Simulation summary

Compound  Space group  Method  Result
BiCuTe2  Pnma  HSE06+D3  cell volume (16 atoms) 452.3 Å³; volume per atom 28.27 Å³
Ca3Ba2As2O2  No. 139  PET-OMat-S (machine-learned potential)  cell volume 456.5 Å³; number of atoms in the cell 18